Calculations on cerium cobalt boride (CeCo3B2) (space group P6/mmm) with r²SCAN yield a net magnetic moment of 0.01 μB/formula unit.
Calculations on MnNi7 intermetallic (space group Fm-3m) with TM yield a total magnetic moment of 7.89 μB per formula unit.
Calculations on FeCo2Zn intermetallic (space group Fm-3m) with vdW-DF2 yield a magnetic moment per formula unit of 4.90 μB.
Calculations on MnRh4Au (space group P-1) with r²SCAN yield a total spin moment of 0.10 μB per formula unit.
With PBEsol+SOC, we obtain for Co2ZnSn intermetallic (space group Fm-3m) a total magnetic moment of 0.40 μB/formula unit.
Calculations on FeV(BO3)2 (space group R-3) with PBE yield a net moment per formula unit of 3.0 μB.
Calculations on Fe2Pt4Ni3 intermetallic (space group C2/m) with PBEsol (remark: another spin order may be lower) yield a magnetic moment of 9.10 μB per formula unit.
With r2SCAN+rVV10, we obtain for BiBrF2 (space group P-3m1) a total spin moment of 0.00 μB per formula unit.
With r²SCAN, we obtain for Ni4N (space group Pm-3m) a magnetic moment of 2.04 μB/formula unit.
With r²SCAN, we obtain for calcium cobalt phosphide (Ca2Co12P7) (space group P-6) a total spin moment of 7.54 μB per formula unit.
Calculations on CrNi2Ga2 intermetallic (space group Cmmm) with r²SCAN yield a magnetic moment per formula unit of 0.00 μB.
With r2SCAN+rVV10, we obtain for CoMn2S3 (space group R-3m) a net magnetic moment of 0.00 μB per formula unit.
With r²SCAN, we obtain for vanadium manganese carbide (V2Mn3C3) (space group C2/m) a magnetic moment of 0.00 μB/formula unit.
With r2SCAN+rVV10, we obtain for BaSr2Cl6 (space group P-3m1) a magnetic moment of 0.00 μB/formula unit.
Calculations on 3R-AgCrO2 with r²SCAN yield a net moment per formula unit of 0.00 μB.
With r²SCAN, we obtain for Na12Mg2In8Ge2Se5S19 (space group Pm) a net moment m per formula unit of 0.00 μB.
Calculations on vanadium hafnium sulfide (VHfS4) (space group P2/m) with PBE+D3(BJ) yield a magnetic moment per formula unit of 1.02 μB.
Calculations on ScSbS4 (space group I-4) with r2SCAN+rVV10 yield a net magnetic moment of 0.00 μB per formula unit.
With r²SCAN, we obtain for CaPt2Be2 intermetallic (space group I4/mmm) a magnetic moment per formula unit of 0.00 μB.
With r²SCAN, we obtain for RbSeO2F (space group Cmc21) a net moment of 0.00 μB/formula unit.
Calculations on lead ruthenium selenide (PbRuSe4) (space group Cmmm) with PBEsol yield a net magnetic moment of 0.00 μB per formula unit.
With r2SCAN+D4, we obtain for (SeCl3)(SO3Cl) (space group P-1) a net magnetic moment of 0.00 μB per formula unit.
Calculations on Tl2ZnGeTe4 (space group I-42m) with HSE06 yield a net magnetic moment of 0.00 μB per formula unit.
Calculations on tungsten molybdenum telluride (WMo2Te6) (space group Cm) with r2SCAN+rVV10 yield a total magnetic moment of 0.00 μB per formula unit.